Simulation summary

Q: What does r²SCAN give for monoclinic Cs4RuO5 [C2]?
A: The Curie Weiss temperature is -11 K.

Task: estimate the HSE result for orthorhombic CsLiTiO3 [Cmcm].
Answer: theoretical band gap 5.06 eV

Task: estimate the r²SCAN result for Th2Zr2Ir [I4/mmm].
Answer: density 11.15 g/cm³, energy above competing phases 232 meV/atom, cohesive energy 6.31 eV/atom and states at Fermi level 0.79 per eV per atom

Task: estimate the HSE result for a Mg_Ga center in triclinic Ga7AlO12 [P-1] (on the 2i (0.28, 0.04, 0.04) site) (remark: further charges may be stable).
Answer: transition level above valence band (0/-1) 0.76 eV and transition level below conduction band (0/-1) 3.62 eV

Q: What does r²SCAN give for the hexagonal WCS(10-10) surface [P63mc]?
A: The work function is 4.53 eV.

Q: What does r²SCAN give for orthorhombic Ca2PtO4 [Pbam]?
A: The strongest infrared line is 459 cm-1, the strongest infrared line's intensity is 1449 km/mol, the total infrared intensity is 4173 km/mol and the highest polar longitudinal frequency is 630 cm-1.

Task: estimate the r²SCAN result for cubic GdMgZn2 [Fm-3m].
Answer: permittivity at 633 nm (ε1) 1.9 and permittivity at 633 nm (ε2) 21

Task: estimate the r²SCAN result for trigonal Zn2SnS2Se [P3m1].
Answer: lowest optical phonon at the zone centre (negative if imaginary) 16.18 cm⁻¹, mean electronic relative permittivity 6.011 and long-wavelength refractive index (mean over directions) 2.452

Q: What does r²SCAN give for KEr2CuSe4 [Cmcm]?
A: The mean Bader charge (K) is 0.81 e, the mean Bader charge (Er) is 1.90 e, the mean Bader charge (Cu) is 0.33 e and the mean Bader charge (Se) is -1.24 e.

Q: What does HSE give for a Pm_Zn center in cubic Zn4P6ON12 [I-43m] (remark: further charges may be stable; 4f levels left out)?
A: The transition level above valence band (+1/0) is 4.17 eV and the transition level below conduction band (+1/0) is 0.47 eV.

Task: estimate the HSE result for a nearest-neighbor F_O–F_O pair in rutile (TiO2) (remark: sensitive to the host's soft mode).
Answer: net spin moment (charge +2) 0 μB and net spin moment (charge 0) 2 μB

Q: What does r²SCAN give for tetragonal Sc8InS4 [I4/m]?
A: The states at the Fermi level per eV per atom of its element (Sc 3d) is 0.52, the states at the Fermi level per eV per atom of its element (In 5s) is 0.013, the states at the Fermi level per eV per atom of its element (In 5p) is 0.13 and the states at the Fermi level per eV per atom of its element (S 3p) is 0.032.

Task: estimate the r²SCAN+U+rVV10 result for MnAlCl5 [C2/c].
Answer: Neel temperature 16 K, mean field temperature 51 K and Curie Weiss temperature -54 K

Task: estimate the SCAN+rVV10 result for trigonal TaSi3CGe3 [P3m1].
Answer: density of states within about 0.2 eV of the Fermi level 0.260 states/eV per atom

Task: estimate the r²SCAN+rVV10 result for triclinic YZn3GaBi4 [P1].
Answer: volume 25.3 Å³ per atom

Q: What does r²SCAN give for SrCuCrSe3 [Cmcm]?
A: The net moment is 0.50 μB per atom.